{"compound": "PbTaS2", "space_group": "P63/mmc, no. 194", "method": "r2SCAN", "compression modulus [GPa]": 78}
{"compound": "Ba3Ga4Si2", "space_group": "C2/m, no. 12", "method": "r2SCAN", "compression modulus [GPa]": 49}